DFT results

VNb$_{2}$N$_{3}$ (Cm); r²SCAN; density of states within about 0.2 eV of the Fermi level 0.123 states/eV per atom
Rb$_{2}$NaVF$_{6}$ (R$\bar{3}$m); r2SCAN+U; bulk modulus 48 GPa
Cd2OS (I-42d); r²SCAN; electron density of states mass 0.11 m_e; effective density of conduction states at 300 K 9.7e+17 per cm³; distance to the next conduction band 3.39 eV; hole mass 1.1 m_e; hole density of states mass 1.3 m_e; effective density of valence states at 300 K 3.8e+19 per cm³
CsLiThTe$_{3}$ (Cmcm); r2SCAN+rVV10; electrons per atom (filled shells, Cs 5p) 6.0; band centre from the valence band top (filled shells, Cs 5p) -7.84 eV; electrons per atom (filled shells, Th 6d) 2.4; electrons per atom (filled shells, Th 5f) 0.6; band centre from the valence band top (filled shells, Th 5f) -0.62 eV; electrons per atom (filled shells, Te 5s) 1.7
BaZr(AsO$_{4}$)$_{2}$ (C2/m); r²SCAN; energy of formation -2.4 eV/atom
LaInS3 (Cmc21); r2SCAN+D3(BJ); hole mass (harmonic mean over directions) 0.867 m_e; median energy of the optical transitions 5.869 eV
Ca2Ni2Sn (C2/c); r²SCAN; plasma frequency 3.03 eV; rms Fermi velocity 3.12 ×10⁵ m/s; resistivity times mean free path 18.9 ×10⁻¹⁶ Ω m²; lowest plasma frequency 2.30 eV; highest plasma frequency 4.07 eV; resistivity times mean free path along best axis 11.9 ×10⁻¹⁶ Ω m²
TiNbCo$_{5}$Al (Pmm2); PBEsol+DMFT; largest lasting moment of a d shell in the paramagnet 0.309 μB; largest instantaneous moment of a d shell 1.730 μB; mass enhancement of the quasiparticles 1.463
ErBi$_{2}$O$_{4}$Cl (P4/mmm), V$_{Er}$; HSE06 (remark: further charges may be stable; 4f levels left out); transition level above valence band (+3/+1) 0.40 eV; transition level below conduction band (+3/+1) 2.05 eV; transition level above valence band (+1/-3) 0.91 eV; transition level below conduction band (+1/-3) 1.54 eV
Mn$_{2}$CoPo$_{3}$ (P6$_{3}$/mcm); r2SCAN with spin-orbit coupling in second variation; orbital moment of the most magnetic atom in r2SCAN 0.057 μB
Ba2ScAlS5 (Cmc21); r2SCAN+rVV10; energy above hull 21 meV/atom; cohesive energy 5.22 eV/atom; density 3.77 g/cm³
La$_{3}$Au$_{7}$Ga$_{4}$ (C2/m); r²SCAN; states at the Fermi level 0.55 per eV per atom
C$_{28}$H$_{28}$CoN$_{2}$O$_{6}$ (P$\bar{1}$); r2SCAN+rVV10; energy above hull 172 meV/atom; cohesive energy 5.03 eV/atom; density 1.59 g/cm³
PdCrSbO$_{6}$ (P4$_{2}$nm), 300 K; r2SCAN+U; median free path (heat carriers) 78 nm; median speed (heat carriers) 4.0 km/s; median lifetime (heat carriers) 19 ps
InAsS$_{3}$ (Pnma), As$_{i}$; r2SCAN+rVV10 with HSE06 band edges; zero phonon line (hole capture at charge +1) 1.44 eV; relaxation energy (hole capture at charge +1) 0.40 eV; mean phonon energy (hole capture at charge +1) 17 meV; lower bound on the Huang Rhys factor (hole capture at charge +1) 22.9; classical barrier to nonradiative capture (hole capture at charge +1) 0.69 eV; emission peak if radiative (hole capture at charge +1) 1.04 eV
Cu$_{3}$Au$_{2}$Zn$_{2}$ (C2/m); r²SCAN; reflectance (450 nm) 50 %; reflectance (550 nm) 72 %; reflectance (633 nm) 82 %; reflectance (650 nm) 84 %
Ca$_{2}$CoPt$_{3}$Si$_{4}$ (P$\bar{4}$m2), Ca$_{i}$[0], cell size N$_{atoms}$ = 30; r²SCAN; largest shift of a host atom 2.745 Å
Im$\bar{3}$m Cr(100) grown on R$\bar{3}$m CuAlO$_{2}$(01$\bar{1}$2); r2SCAN+rVV10 (remark: this method failed a lab check: work of separation); work of separation 1.74 J/m²
HfWSi (Ima2); PET-OMat-S (machine-learned potential); volume 16 Å³/atom
NbMo3S7Se (P3m1); rVV10; volume 19 Å³/atom
Pd(001) on YAlO3(100) (orthorhombic perovskite structure); r2SCAN+rVV10 (remark: this method failed a lab check: a work of adhesion's change between two substrates); work of separation 1.44 J/m²; work of adhesion (at most twice the metal's surface energy) 1.44 J/m²; contact angle 108 degrees
NbSbO$_{4}$ (Pna2$_{1}$); r²SCAN; energy of formation -2.3 eV/atom
Fe4Co3 (I4/mmm); r²SCAN; net moment 2.4 μB/atom
Ba$_{8}$Sr$_{2}$Ga (C2/m); r²SCAN; largest spin moment within a sphere 0.23 μB